First-principles data

ordered Hg0.8Zn0.2S in I-4m2 was studied in PET-OMAD-S (machine-learned potential), where its volume equals 24.0 Å3/atom.
Within DFT (PBEsol), GaAlNAs in Pmn21 is found to have a lowest ω_opt(Γ) (< 0 if imaginary) of 70.66 cm-1.
Sn substituting for Bi in Bi1 Lu1 O3 in Pnma (at the defect's most favorable μ limit) was studied in r2SCAN with HSE06 band edges, where its energy of formation for net charge 0 with the electron chemical potential at the VBM equals 1.91 eV and its energy of formation for net charge -1 with the electron chemical potential at the VBM equals 3.63 eV.
Within DFT (r2SCAN), the 237Np Mössbauer spectrum of Np1 O8 Pb2 Te1 in P21/c is found to have a Np Mössbauer shift δ (w.r.t. NpAl2) of -56 mm/s.
Within r2SCAN+rVV10, Bi5 In7 Sn1 in Cm is found to have a number of 5s electrons per indium atom in filled states of 1.3, a normalized first moment of the occupied In 5s projected density of states about EF of -5.00 eV, a number of 5p electrons per indium atom in filled states of 1.8, a number of 5s electrons per tin atom in filled states of 1.7, a normalized first moment of the occupied Sn 5s projected density of states about EF of -6.60 eV and a number of 5p electrons per tin atom in filled states of 2.4.
Within DFT (PBEsol), Al1 S4 W1 in Cmmm (+1.8% [100]/[001] shear strain) is found to have a lowest ω_opt(Γ) (< 0 if imaginary) of -137.4 cm-1.
RbU(BO3)2 in R-3 was studied in r2SCAN+U, where its shear modulus equals 22.7 GPa, its elastic modulus equals 57.8 GPa, its Poisson's ratio (μ) equals 0.28, its density ρ equals 4.93 g cm⁻³, its hydrostatic bulk modulus equals 32.3 GPa and its A^U equals 4.8.
Within DFT (LDA), InGe6Te8 in R-3 (compare: mixture) is found to have a theoretical Kohn–Sham gap in the local-density approximation (LDA) of 0.00 eV.
Cs1 F5 Rb1 Sb1 in Amm2 (-0.8% isotropic strain within the (100) plane) was studied in DFT (r2SCAN), where its theoretical band gap Eg equals 5.35 eV.
Within r2SCAN+rVV10, Gd3 I3 Mn1 in P21/m is found to have a density of states at the Fermi level with spin-orbit coupling of 0.29 per eV per atom.
Ca1 Cu1 Ga1 Ge2 in I-4m2 was studied in DFT (r2SCAN), where its mean atoms-in-molecules (AIM) charge on Ca equals 1.41 e, its mean atoms-in-molecules (AIM) charge on Cu equals -0.14 e, its mean atoms-in-molecules (AIM) charge on Ga equals 0.14 e and its mean atoms-in-molecules (AIM) charge on Ge equals -0.71 e.
Within DFT (r2SCAN), Pt substituting for Mo at the MoSi2(110)/Si(111) interface (2D concentration of 1.95×10¹⁴ atoms per cm²) (remark: another sort of site lies lower; a nearly equal site gives another shift; a lone dopant may differ; an idealized interface; this method failed its lab check) is found to have a change in n-type Schottky barrier height (doped − undoped) of -0.11 eV.